{"formula": "SrOs2O6", "sg": "P-31m, #162", "case": "(10-11) surface, 10.2 Å film", "xc": "r²SCAN+D3(BJ)", "surface energy per unit area [J m-2]": 0.90}
{"formula": "beta-TaON", "case": "(112) surface", "xc": "PBEsol", "surface energy per unit area [J m-2]": 1.68}
{"formula": "FePd3Cu", "sg": "Cmcm, #63", "case": "(100) surface, 5.8 Å film", "xc": "HISS", "remark": "doubtful: it includes the strain energy of another functional's geometry", "surface energy per unit area [J m-2]": 1.44}
{"formula": "CuAlSe2", "sg": "P42/m", "case": "(101) surface, 12.5 Å film", "xc": "HSE12", "remark": "doubtful: it includes the strain energy of another functional's geometry", "surface energy per unit area [J m-2]": 0.38}
{"formula": "Cu3BiS4", "sg": "Pmn21", "case": "(110) surface, 9.9 Å film", "xc": "HSE06", "remark": "doubtful: it includes the strain energy of another functional's geometry", "surface energy per unit area [J m-2]": 0.25}
{"formula": "CrTe5", "sg": "P2/m, #10", "case": "(100) surface", "xc": "r²SCAN+rVV10", "surface energy per unit area [J m-2]": 0.22}
{"formula": "Sr2NiPd3", "sg": "R-3m, #166", "case": "(0001) surface, no spin", "xc": "r2SCAN", "surface energy per unit area [J m-2]": 1.04}
{"formula": "La5GaSe4", "sg": "I4/m, #87", "case": "(100) surface, 14.4 Å film", "xc": "HISS", "remark": "doubtful: it includes the strain energy of another functional's geometry", "surface energy per unit area [J m-2]": 0.89}
{"formula": "Ba3Sc2HfO9", "sg": "P-3m1, #164", "case": "(11-20) surface, top layer half a plane of O, then Ba3Sc2HfO3", "xc": "r2SCAN", "surface energy per unit area [J m-2]": 0.74}
{"formula": "ordered GaP0.5Sb0.5", "sg": "I-42d, #122", "case": "(110) surface, 16.3 Å film", "xc": "PBEsol", "surface energy per unit area [J m-2]": 0.70}
{"formula": "Ti2RuCoSi2", "sg": "Pmn21", "case": "(100) surface, 3.8 Å film", "xc": "BEEF-vdW", "remark": "doubtful: it includes the strain energy of another functional's geometry", "surface energy per unit area [J m-2]": 2.34}
{"formula": "pyrochlore In2Ru2O7", "case": "(111) surface", "xc": "r2SCAN", "remark": "may be polar", "surface energy per unit area [J m-2]": 1.27}
{"formula": "ZnSb2F12", "sg": "P-1, #2", "case": "(001) surface, top layer F, then F, F and Sb", "xc": "r²SCAN+rVV10", "surface energy per unit area [J m-2]": 0.15}
{"formula": "B20 FeGe", "sg": "P213", "case": "(100) surface", "xc": "r2SCAN", "surface energy per unit area [J m-2]": 1.31}
{"formula": "Pu2C3-type Th2C3", "case": "(321) surface", "xc": "r2SCAN", "remark": "perhaps lowered by a distortion", "surface energy per unit area [J m-2]": 1.49}
{"formula": "Li2SiN4S", "sg": "I-4, #82", "case": "(103) surface", "xc": "r2SCAN", "remark": "may be polar", "surface energy per unit area [J m-2]": 1.98}